* cubic GaAuTi in No. 216: MS2 unit cell volume 219.4 Å³, number of atoms in the cell 12
* orthorhombic SnAgSr in No. 62: r2SCAN unit cell volume 326.3 Å³, number of atoms in the cell 12
* Mg7Ag2Zn2 in Imm2: r2SCAN unit cell volume (Z = 2) 437.6 Å³, volume per atom 19.89 Å³
* trigonal Nb6C2N in No. 149: optB88-vdW unit cell volume 126.9 Å³, number of atoms in the cell 9
* rhombohedral TaNaP2 in No. 166: PBEsol unit cell volume (hexagonal axes, Z = 3) 223.7 Å³
* rhombohedral NbTi3C2 in No. 166: r2SCAN unit cell volume (hexagonal axes, Z = 6) 483.8 Å³
* monoclinic ScSb3Se4S2 in No. 6: HSE06+D3(BJ) unit cell volume (10 atoms) 243.2 Å³, volume per atom 24.32 Å³
* K2Ca2IBr5 in Amm2: HSE06 unit cell volume 693.5 Å³, number of atoms in the cell 20
* cubic MoNb in No. 221: PET-OMat-S (machine-learned potential) unit cell volume 33.85 Å³, number of atoms in the cell 2
* half-Heusler RhZrSb: r2SCAN unit cell volume 249.8 Å³, number of atoms in the cell 12
* FeSbO4 in Cmmm: r2SCAN unit cell volume (12 atoms) 133.3 Å³, volume per atom 11.10 Å³
* tetragonal Cd4Sb2Te in No. 139: BEEF-vdW unit cell volume 492.5 Å³, number of formula units Z 2